First-principles data

NaBaVO4 [P3]; r2SCANh; unit-cell volume: 211.5 Å³; number of atoms in the cell: 14
In5AlN6 [#65]; r2SCAN+D3(BJ)-ATM; unit-cell volume: 286.0 Å³; number of formula units Z: 2; volume per atom: 11.92 Å³
Ge2N2O [Cmc21]; PBEsol; unit-cell volume (Z = 4): 277.1 Å³
bismuth selenide (Bi2Se3) [#166]; HSE06+D3; unit-cell volume (hexagonal axes, Z = 3): 408.9 Å³; volume per atom: 27.26 Å³
YbHg2 [#191]; r2SCAN; unit-cell volume: 72.67 Å³; number of formula units Z: 1; volume per atom: 24.22 Å³
CrIn4 [#229]; r2SCAN; unit-cell volume (10 atoms): 252.5 Å³
Ba4Zr3SnO12 [#123]; MACE-MPA-0 (machine-learned potential); unit-cell volume (Z = 1): 305.0 Å³
Zn2FeWO6 [#14]; r2SCAN+U; unit-cell volume (Z = 2): 211.8 Å³; volume per atom: 10.59 Å³
Ni2RuMoRe2O11F [Amm2]; r2SCAN; unit-cell volume: 387.0 Å³; number of atoms in the cell: 36; volume per atom: 10.75 Å³
MnCoCd2 [#123]; rMS-RPBEl; unit-cell volume (4 atoms): 66.48 Å³
PbC3 [#115]; PBE; unit-cell volume: 49.17 Å³; number of formula units Z: 1; volume per atom: 12.29 Å³
Mo2Zn2C [#194]; r2SCAN; unit-cell volume (10 atoms): 144.5 Å³
PuPd8 [#139]; r2SCAN; unit-cell volume: 288.2 Å³; number of atoms in the cell: 18
MoRh5 [#189]; r2SCAN; unit-cell volume (Z = 1): 83.52 Å³
ScCuSnS3 [P21/m]; r2SCAN; unit-cell volume: 240.8 Å³; number of atoms in the cell: 12
CrS [C2/c]; B3LYP; unit-cell volume: 150.6 Å³; number of formula units Z: 4
V5Ir4Pd [#123]; PET-MAD-S 1.6 (machine-learned potential); unit-cell volume: 137.9 Å³; number of atoms in the cell: 10
Sn4SSe2Te [R3m]; r2SCAN; unit-cell volume (hexagonal axes, 24 atoms): 680.2 Å³; volume per atom: 28.34 Å³
BaV2SnO6 [#123]; SevenNet-l3i5 (machine-learned potential); unit-cell volume (Z = 1): 123.9 Å³; volume per atom: 12.39 Å³
PtPbS2Se [C2/m]; r2SCAN+rVV10; unit-cell volume (20 atoms): 500.9 Å³; volume per atom: 25.04 Å³
Bi2Th2O7 [#227]; r2SCAN; unit-cell volume (Z = 8): 1385 Å³
GePtO4 [#65]; PBEsol; unit-cell volume: 121.9 Å³; number of atoms in the cell: 12
Sc4S2SeTe3 [#44]; r2SCAN; unit-cell volume: 490.6 Å³; number of formula units Z: 2
HfSnSi2O8 [Imm2]; MACE-MPA-0+D3(BJ) (machine-learned potential); unit-cell volume: 243.2 Å³; number of formula units Z: 2; volume per atom: 10.13 Å³
TaGaAs [#129]; PET-OMat-S (machine-learned potential); unit-cell volume (6 atoms): 103.7 Å³
AgNa7O4 [#166]; MACE-MPA-0 (machine-learned potential); unit-cell volume (hexagonal axes, Z = 3): 752.3 Å³
molybdenum dihydride (MoH2) [#186]; r2SCAN+rVV10; unit-cell volume: 41.22 Å³; number of atoms in the cell: 6
MnFeSi2 [#225]; r2SCAN; unit-cell volume (16 atoms): 165.4 Å³; volume per atom: 10.34 Å³
alpha-zinc metaphosphate [#15]; HSE06; unit-cell volume: 417.2 Å³; number of formula units Z: 4
Sn2CSi [#11]; MACE-MPA-0 (machine-learned potential); unit-cell volume: 171.1 Å³; number of formula units Z: 2; volume per atom: 21.39 Å³
AuGa2Se4 [#111]; r2SCAN+rVV10; unit-cell volume (Z = 1): 171.4 Å³
GeSi2O6 [#15]; HSE06; unit-cell volume (Z = 4): 535.0 Å³; volume per atom: 14.86 Å³